First-principles data

## CaPt3O6 (space group Cmmm), holes
r2SCAN+SOC results
remark: The undoped crystal's own electrons and holes change the coefficient by 10 μV/K or more up to 10¹⁸ per cm³ at 300 K, up to 10²⁰ at 600 K and up to 10²⁰ at 900 K, and the second set's often at heavier doping and lower temperature too. Those values hang on the gap, and on giving electrons and holes the same relaxation time. r2SCAN usually makes a gap too narrow. HSE06 gives these bands a gap of 1.02 eV
Seebeck coefficient (1e+18 cm⁻³ doping, 300 K): 460 μV/K
Seebeck coefficient (1e+19 cm⁻³ doping, 300 K): 478 μV/K
Seebeck coefficient (1e+20 cm⁻³ doping, 300 K): 285 μV/K
Seebeck coefficient (1e+21 cm⁻³ doping, 300 K): 73 μV/K